formula  space group  case  theory  result
m-O2Zr  -  complex of substitutional niobium on the zirconium site and substitutional scandium on the zirconium site  HSE06 hybrid DFT  ε(1+/0) − Ev 0.42 eV; donor ionization energy (1+/0) 4.79 eV; acceptor ionization energy (0/1−) 4.02 eV; Ec − ε(0/1−) 1.19 eV; ε(1−/2−) − Ev 4.63 eV; Ec − ε(1−/2−) 0.58 eV
CuNi2Zr2  P4/mbm, #127  -  r2SCAN meta-GGA  volume-normalized absorption cross section of a small nanosphere in water (400–700 nm) 13 μm²/μm³; volume-normalized absorption cross section of a small nanosphere in water (700–1350 nm) 5.3 μm²/μm³